Task: estimate the MACE-MPA-0 (machine-learned potential) result for cubic PbNi2Ti (Fm-3m, no. 225) (remark: without LO-TO splitting).
Answer: highest zone-center phonon 154 cm⁻¹

Task: estimate the r2SCAN+U result for tetragonal IrMnBiO6 (P4_2nm, no. 102) (at 300 K) (remark: metallic, and in good metals electrons carry most of the heat; the lattice part leaves out scattering by electrons, so may be too high).
Answer: lattice thermal conductivity within one 100 nm grain (a) 3.1 W/(m K), lattice thermal conductivity within one 100 nm grain (b) 3.1 W/(m K) and lattice thermal conductivity within one 100 nm grain (c) 2.1 W/(m K)